First-principles data

With strained cells' stresses (r2SCAN), we obtain for Mg3SeS2 in P-3m1, no. 164 (temperature: 900, bands: hse06, carriers: holes, doping: 19) a longitudinal modulus, as AMSET was given it of 147 GPa. Calculations on the Sr_{Ag} defect in Ag2Ti4O9 in C2/m, no. 12 (chemical potentials from equilibrium with the compound's decomposition products, position 4i, (x, y, z) = (0.06, 0, 0.16)) with r2SCAN with HSE06 band edges (remark: further charges may be stable) yield a formation energy with Fermi level at valence band top (charge +1) of -1.04 eV and a formation energy with Fermi level at valence band top (charge 0) of 1.70 eV. With DFT (r2SCAN), we obtain for RbNa2TcO4 in I-4, no. 82 a calculated smallest direct gap of 1.332 eV. With DFT (r2SCAN), we obtain for Bi2CuMnS5 in Cmc2_1, no. 36 a states at the Fermi level of 0.25 per eV per atom. With r2SCAN+rVV10, we obtain for amorphous Si30Sn27Ga23In20 oxide (remark: a learned potential made the glass) a density of 5.10 g/cm³. Calculations on Y2Ni3Ge4 in Cmce with DFT (r2SCAN) yield a permittivity at 633 nm (ε1) of -2.9 and a permittivity at 633 nm (ε2) of 20. With DFT (r2SCAN), we obtain for SmCuSb2 in P4/nmm a nearest neighbours (Cu–Sb) of 2.65 Å, a nearest neighbours (Sb–Sb) of 3.03 Å and a nearest neighbours (Sm–Sb) of 3.20 Å. Calculations on amorphous Si62Ba38 oxide with r2SCAN+rVV10 (remark: a learned potential made the glass) yield a harmonic heat capacity (100 K) of 0.217 J/(g K), a harmonic heat capacity (150 K) of 0.301 J/(g K), a harmonic heat capacity (200 K) of 0.367 J/(g K), a harmonic heat capacity (250 K) of 0.420 J/(g K), a harmonic heat capacity (300 K) of 0.463 J/(g K) and a harmonic heat capacity (400 K) of 0.528 J/(g K). Calculations on Ag(BF4)2 in C2/m, no. 12 with r2SCAN+rVV10 yield an electron mass (along b) of 6.5 m_e, an electron mass (at 20° from a) of 16 m_e and an electron mass (at 20° from the normal to the ab plane) of 29 m_e. With PBEsol+DMFT at 600 K with a fixed double counting, paramagnetic, we obtain for Mn2VGa in Fm-3m, no. 225 a paramagnet's gap by DMFT of 0.0 eV, a mass enhancement by DMFT of 3.26, an electronic heat capacity coefficient γ by DMFT, per formula unit of 44.9 mJ/(mol K²), a largest instantaneous local moment along one axis by DMFT of 2.61 μB and a lasting local moment by DMFT of 1.69 μB. Calculations on rock-salt niobium(IV) carbide in Fm-3m, no. 225 with r2SCAN+rVV10 yield a net magnetic moment of 0.00 μB per atom. With r2SCAN+SOC, we obtain for Sb2TeS2 in R-3m, no. 166 (remark: The undoped crystal's own electrons and holes change the coefficient by 10 μV/K or more up to 10¹⁸ per cm³ at 600 K and up to 10¹⁹ at 900 K, and the second set's often at heavier doping and lower temperature too. Those values, of which some even have their sign reversed, hang on the gap, and on giving electrons and holes the same relaxation time. r2SCAN usually makes a gap too narrow. HSE06 gives these bands a gap of 1.08 eV) a undoped conductivity over relaxation time (600 K) of 0.0067 ×10¹⁸ per Ω m s and a undoped conductivity over relaxation time (900 K) of 0.17 ×10¹⁸ per Ω m s.